α-silicon nitride, point defect C(Si), 6c site (0.08, 0.51, 0) by r2SCAN with HSE06 band edges -> spectral width of the emission at T = 300 K (h⁺ capture, initial q = -1) 0.71 eV
NiPdTe(110) slab in Pnma, without spin polarization by r2SCAN (remark: perhaps lowered by a distortion) -> E_surf 0.7 J/m2
strontium carbonate in Imm2, point defect B(C), 1 out of 8 by HSE06 -> unit-cell edge length a 3.865 Å, lattice parameter b 6.908 Å, cell parameter along the c axis 5.209 Å, average nearest-neighbor distance at the 3-coordinate dopant site 1.350 Å, volume change per atom 0.582 %
C14 TiZn2 in P63/mmc, (10-10) surface, ending in half a plane of Zn over 2 Zn and Ti2Zn by r2SCAN -> E_surf 1.8 J/m2
Ge₂IrPr in Immm by r2SCAN -> ε1 at 633 nm 6.3, absorptive part ε2 of the complex permittivity for 633 nm light 16
Ni₃Sn₂ in R3̄m by r2SCAN -> elastic stiffness constant C11 232 GPa, elastic stiffness constant C12 114 GPa, elastic stiffness constant C13 77.2 GPa, elastic stiffness constant C33 198 GPa, elastic stiffness constant C44 53.3 GPa, elastic stiffness constant C14 -2.9 GPa
HgCd2O3 in Imm2 by r2SCAN -> 5d-projected local density of states at the Fermi level per eV per mercury atom 0.008, 4d-projected local density of states at the Fermi level per eV per cadmium atom 0.004, 2p-projected local density of states at the Fermi level per eV per oxygen atom 0.025
Co₆Ge₆Hf in P6/mmm by r2SCAN (remark: metallic, and in good metals electrons carry most of the heat) -> K/μ 1.74, longitudinal sound velocity 5.92 km/s, transverse wave speed cT 3.38 km/s, vm 3.75 km/s, TD 477 K, glass limit of κ_lat 1.3 W m⁻¹ K⁻¹
CuGeLa₃Se₇ in P6₃, point defect Mg(La), in the growth environment that most promotes this defect by r2SCAN+rVV10 with HSE06 band edges (remark: further charges may be stable) -> E_f(q = 0, EF = E_VBM) 1.44 eV, E_f(q = -1, EF = E_VBM) 1.82 eV
zirconium silicate in I4₁/amd, Y(Zr)–F(O) pair by HSE06 -> net spin magnetic moment ms at defect charge +1 1 μ_B, net spin magnetic moment ms at defect charge 0 0 μ_B
MoV₂W₃ in C2/m by r2SCAN -> free-carrier plasma energy without interband screening 6.18 eV, minimum Drude plasma frequency over polarization directions 5.68 eV, ħω of the lowest plasmon 15.69 eV, Q_LSP (−ε′/ε″) at 633 nm 0.05, fraction of incident sunlight absorbed by an opaque specimen 36 %, light transmittance τv of a 10 nm layer 18 %
HfO₄Ta in I4₁md, same cell size and shape as HfVO₄ by r2SCAN -> average nearest-neighbor distance ⟨dNN⟩ 1.983 Å, avg. NN distance at the Ta site (6 neighbors) 1.979 Å
HZO in Pc, Sc(Hf)–La(Hf) pair, ordered alloy phase by PBE0 (remark: the host may rearrange around La_Hf–Sc_Hf(+1); the host may rearrange around La_Hf(+1)) -> pairing energy for La(Hf)[+] + Sc(Hf)[0] ⇌ (La(Hf)-Sc(Hf))[+] (energy released on pairing) 1.00 eV
Ti4Ga3 in P63/m by r2SCAN -> worst-axis resistivity scaling figure of merit ρ0 × λ 38.2 ×10⁻¹⁶ Ω m²
amorphous TiO₂-La₂O₃-HfO₂ (32.9 mol% HfO₂ and 22 mol% La₂O₃, balance TiO₂) by r2SCAN+rVV10 (remark: a learned potential made the glass) -> material density 6.31 g/cm3
diniobium carbide in P3̄m1, +1.5% equibiaxial strain in (101̄0) by PBEsol -> average DOS within approximately ±0.2 eV of the Fermi level 0.426 states/eV per atom, mean Fermi speed 4.013 10⁵ m/s, strain-induced change in total energy 4.989 meV per atom, half-trace of the in-plane stress tensor (compression negative) 4.727 GPa
Ru₄Sc₅Zr in P4/mmm by r2SCAN -> average Bader charge of Sc 1.43 e, average Bader charge of Zr -0.50 e, average Bader charge of Ru -1.66 e
Ba₂O₆PtSi in P4₁ by r2SCAN -> total magnetic moment per atom 0.0 μB per atom
HgS₃Zn₂ in Fdd2 by r2SCAN (remark: signs depend on the cell's orientation) -> linear EO (Pockels) coefficient r13 5.88 pm/V, linear EO (Pockels) coefficient r23 -5.60 pm/V, linear EO (Pockels) coefficient r51 4.64 pm/V, linear EO (Pockels) coefficient r42 -4.51 pm/V, linear EO (Pockels) coefficient r33 -0.13 pm/V
NaNbO₅Si in P2₁/c by r2SCAN -> D_calc 3.80 g/cm3, energy above the lowest-energy combination of other phases -13 meV per atom, cohesive energy Ec 6.16 eV/atom
Ni₆Sc₁₂Te in Im3̄ by r2SCAN -> CIELAB lightness 77, CIE 1976 a* coordinate -2, b* coordinate in CIELAB colour space 4, chroma (C*ab) 5
Ga₆LaPt₄ in P6̄m2 by r2SCAN -> bulk modulus 143 GPa
Mg₆RhSn₂ in P6̄2m by r2SCAN -> worst-axis resistivity scaling figure of merit ρ0 × λ 22.9 ×10⁻¹⁶ Ω m²
manganese diboride in Pmmn by r2SCAN -> B quadrupolar coupling constant CQ (absolute value) 0.584 MHz, highest zero-field quadrupole resonance frequency of the B nuclei 0.294 MHz